Computed values

Calculations on hexagonal ZrPtZn [P-62m] with HSEsol yield a lowest Γ-point phonon frequency excluding acoustic modes (imaginary reported as negative) of 96.59 cm⁻¹.
Calculations on tetragonal TiSi3C4 [P-4m2] with SevenNet-0 (machine-learned potential) yield a lowest Γ-point phonon frequency excluding acoustic modes (imaginary reported as negative) of 175.8 cm⁻¹.
With r2SCAN, we obtain for monoclinic NaLa2AgTe4 [P2/m] a lowest Γ-point phonon frequency excluding acoustic modes (imaginary reported as negative) of -30.87 cm⁻¹.
With PBEsol, we obtain for Pt3Au2Cu4 [C2/m] a lowest Γ-point phonon frequency excluding acoustic modes (imaginary reported as negative) of 62.70 cm⁻¹.
Calculations on GaAlP2 [R3m] (+1.5% biaxial strain in the (0001) plane, other dimensions held) with PBEsol yield a lowest Γ-point phonon frequency excluding acoustic modes (imaginary reported as negative) of 92.09 cm⁻¹.
Calculations on orthorhombic TaSi2 [Fddd] (under +2.25% shear between [100] and [001]) with r2SCAN yield a lowest Γ-point phonon frequency excluding acoustic modes (imaginary reported as negative) of 150.8 cm⁻¹.
With PBEsol, we obtain for tetragonal Ti4RuPd [P4/mmm] a lowest Γ-point phonon frequency excluding acoustic modes (imaginary reported as negative) of 105.3 cm⁻¹.
With r²SCAN+D3(BJ), we obtain for cubic C4H12Br4FeP [F-43m] ((001)-plane biaxial strain: -1%) a lowest Γ-point phonon frequency excluding acoustic modes (imaginary reported as negative) of 35.93 cm⁻¹.
With PBEsol, we obtain for orthorhombic InAlAsSb [Pmm2] a lowest Γ-point phonon frequency excluding acoustic modes (imaginary reported as negative) of 32.09 cm⁻¹.
With HSE06, we obtain for Pd2CuGa [P4/mmm] a lowest Γ-point phonon frequency excluding acoustic modes (imaginary reported as negative) of 107.9 cm⁻¹.
Calculations on FeTaF6 [Fm-3m] (+2% uniaxial strain along [001], other dimensions held) with PBEsol yield a lowest Γ-point phonon frequency excluding acoustic modes (imaginary reported as negative) of 49.44 cm⁻¹.
Calculations on tetragonal AgCoB [P4/nmm] with PET-OMat-S (machine-learned potential) yield a lowest Γ-point phonon frequency excluding acoustic modes (imaginary reported as negative) of 90.83 cm⁻¹.
Calculations on rhombohedral Ge2C3 [R3m] with PET-MAD-S 1.6 (machine-learned potential) yield a lowest Γ-point phonon frequency excluding acoustic modes (imaginary reported as negative) of 107.0 cm⁻¹.
Calculations on hexagonal Ti3C2V [P63/mmc] with HISS yield a lowest Γ-point phonon frequency excluding acoustic modes (imaginary reported as negative) of 38.16 cm⁻¹.
Calculations on orthorhombic GaAlAsSb [Pmc21] (+1% (100) biaxial strain, out-of-plane dimension fixed) with r2SCAN yield a lowest Γ-point phonon frequency excluding acoustic modes (imaginary reported as negative) of 55.56 cm⁻¹.
Calculations on orthorhombic AuF2 [Cmce] (uniaxial [001] strain of -1%) with r²SCAN+D3(BJ) yield a lowest Γ-point phonon frequency excluding acoustic modes (imaginary reported as negative) of -124.7 cm⁻¹.